DFT results

## Ti3Pd3Si2Ge (P-6)
r2SCAN meta-GGA results
volume of the unit cell: 135.2 Å³
number of formula units Z: 1

## triclinic MnCuF$_{4}$ (P$\bar{1}$)
r2SCAN meta-GGA results
unit cell volume (Z = 2): 145.1 Å³

## tetragonal Zn$_{5}$NiZr (P4/mmm)
r2SCAN meta-GGA results
volume of the conventional unit cell: 108.9 Å³
number of atoms in the cell: 7

## rock-salt yttrium antimonide (Fm$\bar{3}$m)
r2SCAN+rVV10 results
cell volume V: 236.5 Å³
number of formula units Z: 4

## Pb2Zn2Se2TeS (P3m1)
r2SCAN meta-GGA results
volume of the conventional unit cell: 243.0 Å³
number of atoms in the cell: 8
volume per atom: 30.38 Å³

## triclinic Pd$_{13}$V$_{2}$ (P$\bar{1}$)
r2SCAN meta-GGA results
unit cell volume: 220.3 Å³
number of atoms in the cell: 15
volume per atom: 14.69 Å³

## BaPbHf2O6 (P4/mmm)
DFT (PBE) results
cell volume (10 atoms): 145.0 Å³

## tetragonal InSr$_{2}$CaO (P4/mmm)
MACE-MPA-0 (machine-learned potential) results
cell volume (5 atoms): 134.4 Å³

## Rb2NiPdF6 (Pmma)
r2SCAN+U results
volume of the conventional unit cell: 293.6 Å³
number of formula units Z: 2

## PbSn2CdTe4 (Pmmm)
SevenNet-0 (machine-learned potential) results
volume of the conventional unit cell: 259.7 Å³
number of atoms in the cell: 8
volume per atom: 32.46 Å³

## monoclinic AlSrGeN$_{3}$ (Cc)
r2SCAN+rVV10 results
unit cell volume: 313.9 Å³
number of atoms in the cell: 24
volume per atom: 13.08 Å³

## trigonal In$_{2}$Sc$_{4}$O$_{9}$ (P$\bar{3}$c1)
r2SCAN meta-GGA results
cell volume: 360.9 Å³
number of formula units Z: 2

## FeMo3O6 (Pc)
r2SCAN+U results
volume of the unit cell: 232.6 Å³
number of formula units Z: 2

## tetragonal Ge$_{5}$S$_{2}$Se$_{3}$ (I4/mmm)
PET-MAD-S 1.6 (machine-learned potential) results
cell volume V: 429.4 Å³
number of formula units Z: 2

## orthorhombic Al$_{4}$Ag$_{2}$Cu$_{3}$ (Imm2)
DFT (PBEsol) results
conventional cell volume: 257.0 Å³
number of formula units Z: 2
volume per atom: 14.28 Å³

## tetragonal VTi$_{2}$YGe (P4/nmm)
DFT (PBE) results
cell volume (10 atoms): 189.3 Å³
volume per atom: 18.93 Å³

## PrPdSb (P63/mmc)
r2SCAN meta-GGA results
unit cell volume: 149.0 Å³
number of formula units Z: 2

## monoclinic ordered Lu$_{2}$P$_{0.5}$As$_{0.5}$Bi (P2/m)
r2SCAN meta-GGA results
conventional cell volume (8 atoms): 204.2 Å³

## tetragonal Ca$_{4}$PI$_{5}$ (I4/mmm)
PET-OMAD-S+D3(BJ) (machine-learned potential) results
conventional cell volume: 723.3 Å³
number of atoms in the cell: 20

## Au2GeF8 (P-1)
r2SCAN+rVV10 results
unit cell volume (11 atoms): 147.8 Å³
volume per atom: 13.44 Å³

## Sc2NiAl4Ge2 (I4/mmm)
DFT (PBEsol) results
conventional cell volume (18 atoms): 299.9 Å³
volume per atom: 16.66 Å³

## trigonal Zr$_{4}$HfS$_{3}$Se$_{7}$ (P3m1)
r2SCAN+rVV10 results
cell volume: 370.6 Å³
number of formula units Z: 1

## tetragonal lanthanum aluminum germanide (I4$_{1}$md)
revPBE+D3(BJ) results
unit cell volume (Z = 4): 270.2 Å³
volume per atom: 22.52 Å³

## orthorhombic VNbSi (Pnma)
r2SCAN meta-GGA results
unit-cell volume (Z = 4): 175.7 Å³